Simulation summary

| Compound | Method | Remark | Cahill-Pohl minimum thermal conductivity at 300 K [W/(m·K)] | High-temperature k_min from the Cahill model [W/(m·K)] | P-wave velocity V_P [km s⁻¹] | Transverse acoustic velocity [km s⁻¹] |
|---|---|---|---|---|---|---|
| amorphous Ta62Hf17Ge11Si10 oxide | r²SCAN+rVV10 | a learned potential made the glass | 0.76 | 0.81 | 4.01 | 2.26 |
| amorphous Zn0.58In0.42O1.21 | r²SCAN+rVV10 | a learned potential made the glass | 0.92 | 1.0 | 5.10 | 2.45 |
| amorphous Al2O3-doped HfO2 (21.2 mol% Al2O3) | r²SCAN+rVV10 | a learned potential made the glass | 1.0 | 1.2 | 5.14 | 2.81 |
| amorphous Si55Y40B5 oxide | r²SCAN+rVV10 | a learned potential made the glass | 1.0 | 1.1 | 5.54 | 3.05 |